Computed values

r2SCAN meta-GGA predicts that orthorhombic barium germanide BaGe (space group Cmcm) has a total e–ph coupling constant of 0.18, a partial λ of the lowest three phonon branches relative to λ_tot of 24 %, a superconducting transition temperature of 0.00 K, a Tc (anisotropic) of 0.00 K, a renormalized Sommerfeld coefficient γ0(1 + λep) of 1.4 mJ/(K² mol of formula units) and a total density of states at EF (spin up + spin down) of 0.25 per eV per atom. PBEsol + SOC gives hexagonal ZrPtAl intermetallic (space group P6̄2m) a total e–ph coupling constant of 0.62, a partial λ of the lowest three phonon branches relative to λ_tot of 48 %, a superconducting transition temperature of 2.1 K, a Tc (anisotropic) of 2.5 K, a McMillan Tc of 2.4 K and a superconducting transition temperature from the Allen–Dynes formula of 2.5 K. r2SCAN meta-GGA gives CaAuIn2 (space group Cmcm) a total e–ph coupling constant of 0.28, a partial λ of the lowest three phonon branches relative to λ_tot of 31 %, a superconducting transition temperature of 0.00 K, a Tc (anisotropic) of 0.00 K, a renormalized Sommerfeld coefficient γ0(1 + λep) of 3.4 mJ/(K² mol of formula units) and a total density of states at EF (spin up + spin down) of 0.28 per eV per atom. GGA-PBEsol gives HfMn2Al5 (space group I4/mmm) an electron-phonon mass enhancement parameter λ of minority-spin carriers of 0.25 and a λtr (minority spin) of 0.24. r2SCAN meta-GGA gives tetragonal Ti₄PdZn intermetallic (space group P4/mmm) a total e–ph coupling constant of 0.41, a partial λ of the lowest three phonon branches relative to λ_tot of 34 %, a superconducting transition temperature of 0.37 K, a Tc (anisotropic) of 0.43 K, a McMillan Tc of 0.44 K and a superconducting transition temperature from the Allen–Dynes formula of 0.45 K. r2SCAN meta-GGA gives orthorhombic yttrium gallium phosphide Y₂GaP (space group Cmcm) a total e–ph coupling constant of 0.28, a partial λ of the lowest three phonon branches relative to λ_tot of 22 %, a superconducting transition temperature of 0.00 K, a Tc (anisotropic) of 0.00 K, a renormalized Sommerfeld coefficient γ0(1 + λep) of 5.2 mJ/(K² mol of formula units) and a total density of states at EF (spin up + spin down) of 0.43 per eV per atom. PBEsol + SOC gives FeB-type ThSi a total e–ph coupling constant of 0.44, a partial λ of the lowest three phonon branches relative to λ_tot of 20 %, a superconducting transition temperature of 0.49 K, a Tc (anisotropic) of 0.62 K, a McMillan Tc of 0.61 K and a superconducting transition temperature from the Allen–Dynes formula of 0.62 K. r2SCAN meta-GGA gives D023 Pd₃In a total e–ph coupling constant of 0.08, a partial λ of the lowest three phonon branches relative to λ_tot of 27 %, a superconducting transition temperature of 0.00 K, a Tc (anisotropic) of 0.00 K, a renormalized Sommerfeld coefficient γ0(1 + λep) of 1.6 mJ/(K² mol of formula units) and a total density of states at EF (spin up + spin down) of 0.16 per eV per atom. r2SCAN meta-GGA predicts that cubic tantalum nickel silicide Ta₃Ni₂Si (space group Fd3̄m) has a total e–ph coupling constant of 0.57, a partial λ of the lowest three phonon branches relative to λ_tot of 19 %, a superconducting transition temperature of 1.6 K, a Tc (anisotropic) of 1.6 K, a McMillan Tc of 1.8 K and a superconducting transition temperature from the Allen–Dynes formula of 1.9 K. r2SCAN meta-GGA predicts that rhombohedral GeSbTe₃ (space group R3m) has a total e–ph coupling constant of 0.55, a partial λ of the lowest three phonon branches relative to λ_tot of 43 %, a superconducting transition temperature of 0.74 K, a Tc (anisotropic) of 0.82 K, a McMillan Tc of 0.88 K and a superconducting transition temperature from the Allen–Dynes formula of 0.91 K. r2SCAN meta-GGA predicts that cubic TbPd₂Sn intermetallic (space group Fm3̄m) has a total e–ph coupling constant of 2.08, a partial λ of the lowest three phonon branches relative to λ_tot of 86 %, a Tc (superconducting, no 4f moments) of 6.3 K, an anisotropic-gap critical temperature with the 4f electrons treated as non-magnetic of 6.4 K, a McMillan superconducting critical temperature in the absence of 4f moments of 5.4 K and an Allen-Dynes superconducting critical temperature in the absence of 4f moments of 6.5 K. r2SCAN meta-GGA gives hexagonal Zr₃PtCu₂Al₃ intermetallic (space group P6̄2m) a total e–ph coupling constant of 0.26, a partial λ of the lowest three phonon branches relative to λ_tot of 13 %, a superconducting transition temperature of 0.00 K, a Tc (anisotropic) of 0.00 K, a renormalized Sommerfeld coefficient γ0(1 + λep) of 11 mJ/(K² mol of formula units) and a total density of states at EF (spin up + spin down) of 0.42 per eV per atom. GGA-PBEsol gives L12 Ni₃Cu an electron-phonon mass enhancement parameter λ of minority-spin carriers of 0.21 and a λtr (minority spin) of 0.22. r2SCAN meta-GGA predicts that orthorhombic WPt intermetallic (space group Pmma) has a total e–ph coupling constant of 0.34, a partial λ of the lowest three phonon branches relative to λ_tot of 28 %, a superconducting transition temperature of 0.00 K, a Tc (anisotropic) of 0.17 K, a renormalized Sommerfeld coefficient γ0(1 + λep) of 3.7 mJ/(K² mol of formula units) and a total density of states at EF (spin up + spin down) of 0.59 per eV per atom. PBEsol + SOC predicts that L12 ZrPt3 (space group Pm-3m) has a total e–ph coupling constant of 0.06, a partial λ of the lowest three phonon branches relative to λ_tot of 26 %, a superconducting transition temperature of 0.00 K, a Tc (anisotropic) of 0.00 K, a renormalized Sommerfeld coefficient γ0(1 + λep) of 1.2 mJ/(K² mol of formula units) and a total density of states at EF (spin up + spin down) of 0.12 per eV per atom.